First-principles data

With PBEsol, we obtain for Ga5In3Cu4 in No. 127 a unit cell volume of 403.2 Å³, a number of formula units Z of 2 and a volume per atom of 16.80 Å³.
Calculations on LaY3P4 in I4/mmm with MACE-MPA-0 (machine-learned potential) yield a unit cell volume (Z = 2) of 384.6 Å³.
With r2SCAN+rVV10, we obtain for C6N3S2F4 in No. 15 a unit cell volume of 1516 Å³ and a number of atoms in the cell of 120.
Calculations on Ba2RuN2 in I4/mmm with PBEsol yield a unit cell volume (10 atoms) of 217.9 Å³.
With PBEsol, we obtain for ZnPt3CaSr in No. 160 a unit cell volume (hexagonal axes) of 336.1 Å³ and a number of formula units Z of 3.
Calculations on AlCuGeSe4 in No. 82 with r2SCANh yield a unit cell volume of 326.6 Å³ and a number of formula units Z of 2.
Calculations on Bi3AgS6 in No. 2 with PBEsol yield a unit cell volume (Z = 1) of 239.1 Å³.
With r2SCAN+D4, we obtain for TiZr2Se6 in No. 164 a unit cell volume of 223.5 Å³ and a number of formula units Z of 1.
With PBEsol, we obtain for BaMg2ZnGa in I4mm a unit cell volume (10 atoms) of 250.6 Å³.
Calculations on TiZrGe2O8 in No. 82 with r2SCAN yield a unit cell volume of 239.3 Å³ and a number of formula units Z of 2.
Calculations on BeLiKF4 in No. 173 with PBE yield a unit cell volume of 199.6 Å³ and a number of atoms in the cell of 14.
With PBEsol, we obtain for PtCuPTe2 in Cmc21 a unit cell volume (20 atoms) of 422.5 Å³.